MgMn4Be10As10 [C2/m, no. 12], temperature: 300; Boltzmann equation in the hybrid HSE06; mean width of the phonons, as a share of their frequency, at 300 K by the Boltzmann equation in HSE06 1.93 %